Computed values

1. PtCo3Fe2 in #164, +1.2% strain applied along the [0001] axis: PBEsol computed band gap Eg 0.0 eV
2. C4H6MnN6O3 in #14: HSE06 computed band gap Eg 4.9 eV
3. ZrAg2O3 in #12: HSE06 computed minimum vertical gap between the valence and conduction bands 2.84 eV, computed fundamental gap including spin–orbit effects 2.76 eV
4. HfAg2LiNaS4 in #111, -2% (001) biaxial strain: SCAN strain energy per atom 5.908 meV/atom, avg. in-plane stress (+ = tension) -1.717 GPa